Computed values

| Crystal | Symmetry | Case | Functional | Result |
|---|---|---|---|---|
| LaNiCuGe2 | #119 | - | PET-MAD, harmonic (on a structure that the potential relaxed and DFT didn't) | ω_upper/ω_lower of the lowest phonon gap (MLIP, 1 if none) 1; ZPE (MLIP) 26.3 meV atom⁻¹; S_vib (298 K, MLIP) 186.0 J/(mol K); MLIP harmonic CV(298 K) 119.5 J/(mol K) |
| SrTcRhSi2 | P4/nmm | - | a learned potential, harmonic, on a structure that the potential relaxed and DFT didn't | ω_upper/ω_lower of the lowest phonon gap (MLIP, 1 if none) 1.34; ZPE (MLIP) 40.6 meV atom⁻¹; S_vib (298 K, MLIP) 142.0 J/(mol K) |
| KNi4Be2As2 | #123 | - | PET-MAD, harmonic, on a structure that the potential relaxed and DFT didn't | ω_upper/ω_lower of the lowest phonon gap (MLIP, 1 if none) 1.48; ZPE (MLIP) 44.4 meV atom⁻¹; S_vib (298 K, MLIP) 247.5 J/(mol K) |
| Na2CuSb | #63 | element: Cu | PET-OMAD, harmonic (on a structure that the potential relaxed and DFT didn't) | ω_upper/ω_lower of the lowest phonon gap (MLIP, 1 if none) 1.09; ZPE (MLIP) 22.7 meV atom⁻¹; S_vib (298 K, MLIP) 165.6 J/(mol K); MLIP harmonic CV(298 K) 96.4 J/(mol K); Cu-projected average phonon frequency ⟨ω⟩ (ML potential) 111 1/cm; single-axis rms vibrational amplitude of copper at 298 K with a machine learning interatomic potential 0.155 angstrom |
| NaMg2In | #225 | - | a learned potential, harmonic, on a structure that the potential relaxed and DFT didn't | ω_upper/ω_lower of the lowest phonon gap (MLIP, 1 if none) 1; ZPE (MLIP) 27.1 meV atom⁻¹; S_vib (298 K, MLIP) 148.0 J/(mol K) |
| NaPaO3 | #204 | element: Na | PET-OMat, harmonic (on a structure that the potential relaxed and DFT didn't) | ω_upper/ω_lower of the lowest phonon gap (MLIP, 1 if none) 1; ZPE (MLIP) 46.4 meV atom⁻¹; S_vib (298 K, MLIP) 143.0 J/(mol K); MLIP harmonic CV(298 K) 107.5 J/(mol K); Na-projected average phonon frequency ⟨ω⟩ (ML potential) 126 1/cm |
| PbBi2TeO6 | #36 | - | a learned potential, harmonic, on a structure that the potential relaxed and DFT didn't | ω_upper/ω_lower of the lowest phonon gap (MLIP, 1 if none) 1.04; ZPE (MLIP) 49.8 meV atom⁻¹; S_vib (298 K, MLIP) 288 J/(mol K) |
| RbNi3O6 | #63 | element: Ni | PET-OMat, harmonic (on a structure that the potential relaxed and DFT didn't) | ω_upper/ω_lower of the lowest phonon gap (MLIP, 1 if none) 1; ZPE (MLIP) 70.9 meV atom⁻¹; S_vib (298 K, MLIP) 183 J/(mol K); MLIP harmonic CV(298 K) 184 J/(mol K); Ni-projected average phonon frequency ⟨ω⟩ (ML potential) 328 1/cm; single-axis rms vibrational amplitude of nickel at 298 K with a machine learning interatomic potential 0.071 angstrom |
| Li4Sr3CaAs4 | P63/mmc | - | a learned potential, harmonic, on a structure that the potential relaxed and DFT didn't | ω_upper/ω_lower of the lowest phonon gap (MLIP, 1 if none) 1.24; ZPE (MLIP) 37.1 meV atom⁻¹; S_vib (298 K, MLIP) 383 J/(mol K) |
| Cs2AgAlC6 | #44 | - | a learned potential, harmonic, on a structure that the potential relaxed and DFT didn't | ω_upper/ω_lower of the lowest phonon gap (MLIP, 1 if none) 1.08; ZPE (MLIP) 78.7 meV atom⁻¹; S_vib (298 K, MLIP) 296 J/(mol K) |
| SrPd9Sb2P3 | #194 | element: Sr | a learned potential, harmonic, on a structure that the potential relaxed and DFT didn't | ω_upper/ω_lower of the lowest phonon gap (MLIP, 1 if none) 1.07; ZPE (MLIP) 29.5 meV atom⁻¹; S_vib (298 K, MLIP) 566 J/(mol K); Sr-projected average phonon frequency ⟨ω⟩ (ML potential) 32 1/cm; single-axis rms vibrational amplitude of strontium at 298 K with a machine learning interatomic potential 0.292 angstrom |
| AgTe2 | #205 | - | a learned potential, harmonic, on a structure that the potential relaxed and DFT didn't | ω_upper/ω_lower of the lowest phonon gap (MLIP, 1 if none) 1.35; ZPE (MLIP) 17.0 meV atom⁻¹; S_vib (298 K, MLIP) 146.4 J/(mol K) |